First-principles data

Crystal  Symmetry  Functional  Result
cubic double perovskite NbAlSr2O6  -  LDA  conventional cell volume (40 atoms) 457.3 Å³
tetragonal CdAsP  P4_322, #95  r²SCAN+rVV10  conventional cell volume (Z = 4) 281.4 Å³
trigonal Ti2BS  P-3m1, #164  PBE  conventional cell volume (4 atoms) 54.32 Å³
SrLa2Ga3  P4/mmm  vdW-DF3-opt1  conventional cell volume (Z = 1) 159.2 Å³
Ba2TiZrO6  P4/mmm  MACE-MPA-0+D3(BJ) (machine-learned potential)  conventional cell volume 139.8 Å³; number of formula units Z 1
cubic InTi7N2  Fm-3m, #225  AM05  conventional cell volume 567.0 Å³; number of formula units Z 4
hexagonal Al2FeSc6  P-62m, #189  r²SCAN  conventional cell volume 191.2 Å³; number of formula units Z 1
tetragonal SnMgP2  I-42d, #122  HSE06  conventional cell volume (Z = 4) 398.9 Å³
rhombohedral Cu6Ta7  R-3m, #166  PET-MAD-S 1.6 (machine-learned potential)  conventional cell volume (hexagonal axes, Z = 3) 581.0 Å³; volume per atom 14.90 Å³
Nd5Sb3  P63/mcm  r²SCAN  conventional cell volume (Z = 2) 492.2 Å³
trigonal EuLi2SiO4  P3_121, #152  PBE+U  conventional cell volume (24 atoms) 280.1 Å³
trigonal SbSeBr  P3m1, #156  r²SCAN+D3(BJ)  conventional cell volume (Z = 1) 89.47 Å³; volume per atom 29.82 Å³